At the rVV10 level, TiSnSe4 (P2/c) (remark: doubtful: it relaxed to a cell whose proportions differ from the given one's by over 8%) shows a unit cell volume (12 atoms) of 300.9 Å³.
According to DFT (LDA), MgHg6Se6Te (R3m) has a volume of the conventional unit cell (hexagonal axes) of 1206 Å³, a number of atoms in the cell of 42 and a volume per atom of 28.71 Å³.